{"formula": "GaScO₃", "sg": "#155", "xc": "MACE-MPA-0 (machine-learned potential)", "volume of the conventional unit cell (hexagonal axes, Z = 6) [Å³]": 329.7, "volume per atom [Å³]": 10.99}
{"formula": "Al₂MgSe₂S₂", "sg": "#166", "xc": "r²SCAN+rVV10", "volume of the conventional unit cell (hexagonal axes) [Å³]": 469.6, "number of formula units Z": 3, "volume per atom [Å³]": 22.36}
{"formula": "Y2Ni4InSi3", "sg": "P-4m2", "xc": "r2SCAN meta-GGA", "volume of the conventional unit cell (Z = 1) [Å³]": 157.4}
{"formula": "GaZr₃Hf₂", "sg": "#187", "xc": "DFT (PBEsol)", "volume of the conventional unit cell (6 atoms) [Å³]": 127.3}